Calculations on Y2Fe3CoGe4 (C222) with PBEsol+DMFT yield an electronic heat capacity coefficient γ of 27.68 mJ/(mol K²).
With PBEsol+DMFT, we obtain for ZrRu6Si4 (P-6m2, No. 187) an electronic heat capacity coefficient γ of 21.96 mJ/(mol K²).
With PBEsol+DMFT, we obtain for Ti5Cu6Al (Immm, No. 71) (+0.8% (010) biaxial strain) an electronic heat capacity coefficient γ of 72.34 mJ/(mol K²).
Calculations on Nb2VS6 (Cm) with PBEsol+DMFT yield an electronic heat capacity coefficient γ of 34.173 mJ/(mol K²).
Calculations on Cr6Al2O (P-3m1) with PBEsol+DMFT yield an electronic heat capacity coefficient γ of 34.056 mJ/(mol K²).
With PBEsol+DMFT, we obtain for Co2Sn3 (P6_3/mmc, No. 194) an electronic heat capacity coefficient γ of 11.055 mJ/(mol K²).
Calculations on NbMoCuAl3 (P6_3mc, No. 186) with PBEsol+DMFT yield an electronic heat capacity coefficient γ of 4.656 mJ/(mol K²).
With PBEsol+DMFT, we obtain for BaSrFe2Rh2P4 (C222) an electronic heat capacity coefficient γ of 12.11 mJ/(mol K²).
Calculations on Heusler VNi2Ga with PBEsol+DMFT yield an electronic heat capacity coefficient γ of 10.060 mJ/(mol K²).
Calculations on BaMg2LaNi (P4/mmm, No. 123) with PBEsol+DMFT yield an electronic heat capacity coefficient γ of 7.350 mJ/(mol K²).
With PBEsol+DMFT, we obtain for TiAu5 (Cmmm, No. 65) (pressure: 15 GPa) an electronic heat capacity coefficient γ of 20.610 mJ/(mol K²).
With PBEsol+DMFT, we obtain for a (100) slab of PtPd6Ag2 (C2/m, No. 12) (8.3 Å slab) an electronic heat capacity coefficient γ of 22.581 mJ/(mol K²).
With PBEsol+DMFT, we obtain for LaMoNAs (P4/nmm, No. 129) an electronic heat capacity coefficient γ of 7.240 mJ/(mol K²).
Calculations on CaNi2Ge2 (I4/mmm, No. 139) with PBEsol+DMFT yield an electronic heat capacity coefficient γ of 8.245 mJ/(mol K²).
With PBEsol+DMFT, we obtain for Nb2Pt (I4/mcm, No. 140) (pressure: 12 GPa) an electronic heat capacity coefficient γ of 7.752 mJ/(mol K²).
With PBEsol+DMFT, we obtain for TiNbMnRu (F-43m, No. 216) an electronic heat capacity coefficient γ of 2.952 mJ/(mol K²).
Calculations on CoPt2Pd (R-3m, No. 166) with PBEsol+DMFT yield an electronic heat capacity coefficient γ of 62.60 mJ/(mol K²).
With PBEsol+DMFT, we obtain for Li2RuO3 (C2/m) an electronic heat capacity coefficient γ of 26.100 mJ/(mol K²).
With PBEsol+DMFT, we obtain for a (010) slab of V2Se3 (Cm, No. 8) (10.3 Å slab) an electronic heat capacity coefficient γ of 19.295 mJ/(mol K²).
Calculations on Cu3Ni2AgIn2 (R3m, No. 160) with PBEsol+DMFT yield an electronic heat capacity coefficient γ of 10.880 mJ/(mol K²).
With PBEsol+DMFT, we obtain for a slab cut parallel to the (0001) plane of Cr3N2 (thickness: approx. 7 Å) an electronic heat capacity coefficient γ of 17.445 mJ/(mol K²).
With PBEsol+DMFT, we obtain for NaLiBa2Nb4O12 (I4/mmm, No. 139) (pressure: 9 GPa) an electronic heat capacity coefficient γ of 11.70 mJ/(mol K²).
Calculations on Fe2BC (P-6m2) with PBEsol+DMFT yield an electronic heat capacity coefficient γ of 9.292 mJ/(mol K²).
With PBEsol+DMFT, we obtain for YScZnNi (F-43m, No. 216) an electronic heat capacity coefficient γ of 6.252 mJ/(mol K²).